Computed values

We ran r²SCAN+rVV10 with HSE06 band edges on F incorporated on the S sublattice in 3R-MoSeS (space group R3m) (optimal growth conditions for forming the defect) and found that its formation energy with Fermi level at valence band top (charge +1) is 0.73 eV, its formation energy with Fermi level at valence band top (charge 0) is 1.50 eV and its formation energy with Fermi level at valence band top (charge -1) is 2.76 eV. When MoBO4 (space group I-4) is calculated with HSE06 (remark: doubtful: it includes the strain energy of another functional's geometry), the formation energy is -2.03 eV per atom.